When BaRh2In in R-3m is calculated with r2SCAN, the cell volume V (hexagonal axes, Z = 3) is 310.5 Å³ and the volume per atom is 25.87 Å³.

When CdHfCl6 in P-31c is calculated with HSE06+D3, the cell volume V is 419.2 Å³, the number of formula units Z is 2 and the volume per atom is 26.20 Å³.

When CuGe2P3 in Cc is calculated with r2SCAN, the cell volume V is 458.6 Å³, the number of formula units Z is 4 and the volume per atom is 19.11 Å³.

We ran OFR2 on monoclinic HfO2 in P21/c and found that its cell volume V is 135.4 Å³, its number of atoms in the cell is 12 and its volume per atom is 11.29 Å³.

We ran r2SCAN+rVV10 on La6AgTe5 in C2/m and found that its cell volume V (Z = 2) is 799.4 Å³ and its volume per atom is 33.31 Å³.

When Tl2Ca2O5 in Cmcm is calculated with r2SCAN, the cell volume V is 504.0 Å³ and the number of formula units Z is 4.

When Ba2Ga3Si in P-6m2 is calculated with PBEsol, the cell volume V is 161.2 Å³ and the number of atoms in the cell is 6.

When TiCoZn2 in Fm-3m is calculated with PBEsol, the cell volume V (Z = 4) is 203.7 Å³ and the volume per atom is 12.73 Å³.

We ran r2SCAN on half-Heusler LuPdBi in F-43m and found that its cell volume V (Z = 4) is 288.2 Å³.

When Rh3Ni5 in I-4m2 is calculated with PBEsol, the cell volume V is 186.8 Å³ and the number of atoms in the cell is 16.

We ran r2SCAN on CaBi3O4Te2 in Amm2 and found that its cell volume V (Z = 2) is 418.6 Å³ and its volume per atom is 20.93 Å³.

We ran rigid-ion Morse (force field) on t-ZrO2 (remark: doubtful) and found that its cell volume V is 66.04 Å³, its number of atoms in the cell is 6 and its volume per atom is 11.01 Å³.